{"compound": "monoclinic SrCo4O8", "space_group": "C2/m", "method": "r2SCAN+U", "elastic constant (C46) [GPa]": -9.8}
{"compound": "monoclinic Ta5Rh", "space_group": "C2/m", "method": "r²SCAN", "elastic constant (C46) [GPa]": 5.2}
{"compound": "monoclinic Hf3Ni2Pt2As4", "space_group": "Pm", "method": "r²SCAN", "elastic constant (C11) [GPa]": 197, "elastic constant (C12) [GPa]": 84.6, "elastic constant (C13) [GPa]": 92.9, "elastic constant (C22) [GPa]": 197, "elastic constant (C23) [GPa]": 104, "elastic constant (C33) [GPa]": 246}
{"compound": "triclinic NbPCl10", "space_group": "P-1", "method": "r2SCAN+rVV10", "elastic constant (C11) [GPa]": 20.5, "elastic constant (C12) [GPa]": 6.5, "elastic constant (C13) [GPa]": 7.5, "elastic constant (C22) [GPa]": 21.5, "elastic constant (C23) [GPa]": 8.7, "elastic constant (C33) [GPa]": 23.3}
{"compound": "trigonal LaScPt2Ga2", "space_group": "P-3m1", "method": "r²SCAN", "elastic constant (C11) [GPa]": 207, "elastic constant (C12) [GPa]": 115, "elastic constant (C13) [GPa]": 68.5, "elastic constant (C33) [GPa]": 132, "elastic constant (C44) [GPa]": 18.6, "elastic constant (C14) [GPa]": 5.4}
{"compound": "tetragonal La2YRh4As3", "space_group": "P-4m2", "method": "r²SCAN", "elastic constant (C11) [GPa]": 187, "elastic constant (C12) [GPa]": 91.8, "elastic constant (C13) [GPa]": 96.3, "elastic constant (C33) [GPa]": 165, "elastic constant (C44) [GPa]": 18.2, "elastic constant (C66) [GPa]": 81.5}
{"compound": "orthorhombic LiSi2N3", "space_group": "Cmc21", "method": "r²SCAN", "elastic constant (C44) [GPa]": 146, "elastic constant (C55) [GPa]": 113, "elastic constant (C66) [GPa]": 116}
{"compound": "triclinic K2B4O7 (potassium tetraborate)", "space_group": "P-1", "method": "r²SCAN", "elastic constant (C45) [GPa]": 4.9, "elastic constant (C46) [GPa]": 4.3, "elastic constant (C56) [GPa]": 0.3}
{"compound": "orthorhombic Y2Ni2Al", "space_group": "Immm", "method": "r²SCAN", "elastic constant (C11) [GPa]": 158, "elastic constant (C12) [GPa]": 66.6, "elastic constant (C13) [GPa]": 83.6, "elastic constant (C22) [GPa]": 161, "elastic constant (C23) [GPa]": 57.3, "elastic constant (C33) [GPa]": 135}
{"compound": "HfZr2AgN", "space_group": "P4/mmm", "method": "r²SCAN", "elastic constant (C11) [GPa]": 304, "elastic constant (C12) [GPa]": 78.0, "elastic constant (C13) [GPa]": 88.9, "elastic constant (C33) [GPa]": 311, "elastic constant (C44) [GPa]": 80.6, "elastic constant (C66) [GPa]": 69.6}
{"compound": "monoclinic BaAsSe2", "space_group": "C2", "method": "r2SCAN+rVV10", "elastic constant (C46) [GPa]": 0.6}
{"compound": "tetragonal Ag2CdO4", "space_group": "I41/a", "method": "r²SCAN", "elastic constant (C16) [GPa]": 14.5}
{"compound": "monoclinic LiNO2·H2O", "space_group": "P21/c", "method": "r2SCAN+rVV10", "elastic constant (C11) [GPa]": 39.2, "elastic constant (C12) [GPa]": 12.0, "elastic constant (C13) [GPa]": 10.8, "elastic constant (C22) [GPa]": 61.7, "elastic constant (C23) [GPa]": 14.5, "elastic constant (C33) [GPa]": 65.9}
{"compound": "hexagonal Zr5AgSn3", "space_group": "P63/mcm", "method": "r²SCAN", "elastic constant (C11) [GPa]": 207, "elastic constant (C12) [GPa]": 89.4, "elastic constant (C13) [GPa]": 55.9, "elastic constant (C33) [GPa]": 218, "elastic constant (C44) [GPa]": 48.7}
{"compound": "rhombohedral Ca2YSbO6", "space_group": "R3", "method": "r²SCAN", "elastic constant (C11) [GPa]": 265, "elastic constant (C12) [GPa]": 116, "elastic constant (C13) [GPa]": 96.3, "elastic constant (C33) [GPa]": 174, "elastic constant (C44) [GPa]": 81.5, "elastic constant (C14) [GPa]": -5.8}
{"compound": "orthorhombic Zr2Mn3Fe", "space_group": "Ama2", "method": "r²SCAN", "elastic constant (C44) [GPa]": 59.7, "elastic constant (C55) [GPa]": 64.8, "elastic constant (C66) [GPa]": 75.3}
{"compound": "monoclinic PtSnSe4", "space_group": "P2/m", "method": "r2SCAN+rVV10", "elastic constant (C46) [GPa]": -5.2}
{"compound": "La3Au2Zn", "space_group": "P4/mmm", "method": "r²SCAN", "elastic constant (C11) [GPa]": 91.5, "elastic constant (C12) [GPa]": 50.4, "elastic constant (C13) [GPa]": 47.5, "elastic constant (C33) [GPa]": 86.9, "elastic constant (C44) [GPa]": 22.1, "elastic constant (C66) [GPa]": 28.1}
{"compound": "monoclinic Ti2Nb4Ga3C3", "space_group": "C2/c", "method": "r²SCAN", "elastic constant (C46) [GPa]": 0.4}
{"compound": "triclinic Na4TeO5", "space_group": "P-1", "method": "r²SCAN", "elastic constant (C11) [GPa]": 153, "elastic constant (C12) [GPa]": 22.2, "elastic constant (C13) [GPa]": 31.8, "elastic constant (C22) [GPa]": 128, "elastic constant (C23) [GPa]": 30.7, "elastic constant (C33) [GPa]": 146}
{"compound": "tetragonal MgTi2MnIr2Al2", "space_group": "P-4m2", "method": "r²SCAN", "elastic constant (C11) [GPa]": 301, "elastic constant (C12) [GPa]": 48.2, "elastic constant (C13) [GPa]": 137, "elastic constant (C33) [GPa]": 215, "elastic constant (C44) [GPa]": 123, "elastic constant (C66) [GPa]": 29.1}
{"compound": "orthorhombic ordered Ta1.5Nb0.5Ru", "space_group": "Cmmm", "method": "r²SCAN", "elastic constant (C44) [GPa]": 92.3, "elastic constant (C55) [GPa]": 94.2, "elastic constant (C66) [GPa]": 150}
{"compound": "tetragonal Ti4WGe3", "space_group": "I4/mcm", "method": "r²SCAN", "elastic constant (C11) [GPa]": 327, "elastic constant (C12) [GPa]": 109, "elastic constant (C13) [GPa]": 75.0, "elastic constant (C33) [GPa]": 314, "elastic constant (C44) [GPa]": 56.4, "elastic constant (C66) [GPa]": 115}
{"compound": "monoclinic Au3Zn2In2", "space_group": "C2/m", "method": "r²SCAN", "remark": "elastically unstable", "elastic constant (C11) [GPa]": 92.6, "elastic constant (C12) [GPa]": 74.5, "elastic constant (C13) [GPa]": 59.0, "elastic constant (C22) [GPa]": 136, "elastic constant (C23) [GPa]": 69.9, "elastic constant (C33) [GPa]": 110}
{"compound": "tetragonal Nb2MnPd9", "space_group": "P4/mmm", "method": "r²SCAN", "elastic constant (C11) [GPa]": 277, "elastic constant (C12) [GPa]": 154, "elastic constant (C13) [GPa]": 149, "elastic constant (C33) [GPa]": 266, "elastic constant (C44) [GPa]": 106, "elastic constant (C66) [GPa]": 111}
{"compound": "orthorhombic Ca2ZnCrN4", "space_group": "Pmn21", "method": "r²SCAN", "remark": "elastically unstable", "elastic constant (C44) [GPa]": 44.0, "elastic constant (C55) [GPa]": 66.7, "elastic constant (C66) [GPa]": -41.9}
{"compound": "Y2Ge", "space_group": "P-62m", "method": "r²SCAN", "elastic constant (C11) [GPa]": 128, "elastic constant (C12) [GPa]": 38.2, "elastic constant (C13) [GPa]": 45.9, "elastic constant (C33) [GPa]": 103, "elastic constant (C44) [GPa]": 50.6}
{"compound": "monoclinic Y5SiS5", "space_group": "C2/m", "method": "r²SCAN", "elastic constant (C44) [GPa]": 35.6, "elastic constant (C55) [GPa]": 58.2, "elastic constant (C66) [GPa]": 37.7, "elastic constant (C15) [GPa]": -14.3, "elastic constant (C25) [GPa]": 1.3, "elastic constant (C35) [GPa]": 17.1}
{"compound": "triclinic AgC3O2N4H3", "space_group": "P-1", "method": "r2SCAN+rVV10", "elastic constant (C11) [GPa]": 23.6, "elastic constant (C12) [GPa]": 22.7, "elastic constant (C13) [GPa]": 23.7, "elastic constant (C22) [GPa]": 55.8, "elastic constant (C23) [GPa]": 18.9, "elastic constant (C33) [GPa]": 65.9}
{"compound": "monoclinic Sc4CuAl", "space_group": "Cm", "method": "r²SCAN", "elastic constant (C44) [GPa]": 40.1, "elastic constant (C55) [GPa]": 50.0, "elastic constant (C66) [GPa]": 43.2, "elastic constant (C15) [GPa]": -2.2, "elastic constant (C25) [GPa]": -0.1, "elastic constant (C35) [GPa]": 7.6}
{"compound": "orthorhombic TiTa2Ge6", "space_group": "C222", "method": "r²SCAN", "elastic constant (C44) [GPa]": 103, "elastic constant (C55) [GPa]": 103, "elastic constant (C66) [GPa]": 121}
{"compound": "B2 thorium monoselenide", "method": "r²SCAN", "elastic constant (C11) [GPa]": 208, "elastic constant (C12) [GPa]": 46.0, "elastic constant (C44) [GPa]": 40.8}